{"compound": "Mg4Se2I3Br", "space_group": "Cm, #8", "method": "optB86b-vdW", "unit-cell volume (20 atoms) [Å³]": 547.4}
{"compound": "RbBaP (rubidium barium phosphide)", "space_group": "P6_3/mmc, #194", "method": "r2SCAN+rVV10", "unit cell volume [Å³]": 192.3, "number of formula units Z": 2}
{"compound": "MgCa3O4 (magnesium calcium oxide)", "space_group": "Cmmm, #65", "method": "rigid-ion Morse (force field)", "unit cell volume (Z = 2) [Å³]": 202.9}
{"compound": "HfWO5", "space_group": "Pmm2", "method": "WC", "unit cell volume [Å³]": 197.5, "number of atoms in the cell": 14}
{"compound": "Nb4Au", "space_group": "C2/m", "method": "mBEEF", "cell volume V [Å³]": 172.9, "number of atoms in the cell": 10, "volume per atom [Å³]": 17.29}
{"compound": "Mo4S7Se", "space_group": "Cm, #8", "method": "GFN1-xTB (tight binding)", "remark": "doubtful: it relaxed to a cell whose proportions differ from the given one's by over 8%", "unit-cell volume [Å³]": 436.9, "number of formula units Z": 2}
{"compound": "SnGeSb4S8", "space_group": "Cm, #8", "method": "PET-OMAD-S (machine-learned potential)", "unit cell volume [Å³]": 681.4, "number of formula units Z": 2}
{"compound": "Ba4LaSn3O12 (barium lanthanum tin oxide)", "space_group": "Im-3m, #229", "method": "DFT (r2SCAN)", "volume of the conventional unit cell [Å³]": 622.4, "number of formula units Z": 2, "volume per atom [Å³]": 15.56}
{"compound": "LaMo3N5 (lanthanum molybdenum nitride)", "space_group": "Pma2, #28", "method": "DFT (r2SCAN)", "conventional cell volume (72 atoms) [Å³]": 887.8}
{"compound": "Ca4Ag2AuZn intermetallic", "space_group": "R-3m, #166", "method": "DFT (r2SCAN)", "unit cell volume (hexagonal axes, Z = 3) [Å³]": 585.4, "volume per atom [Å³]": 24.39}
{"compound": "AcPd2In intermetallic", "space_group": "Pnma, #62", "method": "DFT (r2SCAN)", "volume of the conventional unit cell (Z = 4) [Å³]": 374.4, "volume per atom [Å³]": 23.40}
{"compound": "W2IrRh3Al2", "space_group": "Fmm2", "method": "PET-OMAD-S (machine-learned potential)", "cell volume V [Å³]": 443.3, "number of atoms in the cell": 32, "volume per atom [Å³]": 13.85}
{"compound": "Ge3Si", "space_group": "P3m1, #156", "method": "DFT (r2SCAN)", "conventional cell volume [Å³]": 88.12, "number of formula units Z": 1}
{"compound": "Hf8Zr7SbO32", "space_group": "Cmm2", "method": "DFT (r2SCAN)", "conventional cell volume (192 atoms) [Å³]": 2175}
{"compound": "LiICl2", "space_group": "R-3m, #166", "method": "r2SCAN+D4", "unit cell volume (hexagonal axes, Z = 3) [Å³]": 321.6}
{"compound": "La2AsS", "space_group": "P4/mmm, #123", "method": "N12", "volume of the conventional unit cell [Å³]": 106.1, "number of formula units Z": 1}
{"compound": "Sn2SbTe", "space_group": "P4/nmm, #129", "method": "r2SCAN+rVV10", "volume of the unit cell [Å³]": 238.6, "number of formula units Z": 2}
{"compound": "ZrNiCuSi2", "space_group": "I-4m2", "method": "BLYP", "cell volume [Å³]": 148.1, "number of formula units Z": 2}
{"compound": "CsAu intermetallic", "space_group": "Fm-3m, #225", "method": "DFT (r2SCAN)", "conventional cell volume (Z = 4) [Å³]": 384.8}
{"compound": "SnSi2O6", "space_group": "C222, #21", "method": "rSCAN", "conventional cell volume (Z = 2) [Å³]": 289.1, "volume per atom [Å³]": 16.06}
{"compound": "InGaAs2 (indium gallium arsenide)", "space_group": "R-3m, #166", "method": "DFT (PBE)", "volume of the conventional unit cell (hexagonal axes) [Å³]": 259.8, "number of formula units Z": 3}
{"compound": "Pd3CoSiGe3", "space_group": "Pm, #6", "method": "AM05", "volume of the conventional unit cell (8 atoms) [Å³]": 117.7}
{"compound": "InAlMgO4 (indium aluminum magnesium oxide)", "space_group": "Cm, #8", "method": "DFT (PBE)", "unit-cell volume (Z = 2) [Å³]": 161.2}
{"compound": "MoGaAl intermetallic", "space_group": "Amm2, #38", "method": "r2SCAN+rVV10", "unit cell volume [Å³]": 178.8, "number of formula units Z": 4}
{"compound": "hexagonal ZrO", "method": "DFT (PBEsol)", "unit-cell volume (Z = 3) [Å³]": 75.51}
{"compound": "InHCl", "space_group": "Immm, #71", "method": "WC", "volume of the unit cell [Å³]": 361.5, "number of formula units Z": 4}
{"compound": "GaInSSe", "space_group": "P6_3mc, #186", "method": "rev-vdW-DF2", "unit cell volume [Å³]": 205.8, "number of formula units Z": 2}
{"compound": "LiBiV4O12 (lithium bismuth vanadium oxide)", "space_group": "P-1, #2", "method": "LAK", "unit cell volume [Å³]": 219.5, "number of atoms in the cell": 18, "volume per atom [Å³]": 12.19}
{"compound": "Ag2NiSn intermetallic", "space_group": "F-43m, #216", "method": "DFT (PBEsol)", "volume of the unit cell (Z = 4) [Å³]": 258.1}
{"compound": "hcp Tm", "space_group": "P6_3/mmc, #194", "method": "vdW-DF-cx", "conventional cell volume [Å³]": 57.74, "number of atoms in the cell": 2, "volume per atom [Å³]": 28.87}
{"compound": "Ga5AlN6", "space_group": "P31m", "method": "DFT (PBE)", "unit cell volume (Z = 1) [Å³]": 138.8, "volume per atom [Å³]": 11.57}
{"compound": "Sb2SSeTe", "space_group": "P2_1/m, #11", "method": "r2SCAN+D3(BJ)", "volume of the conventional unit cell (10 atoms) [Å³]": 287.5}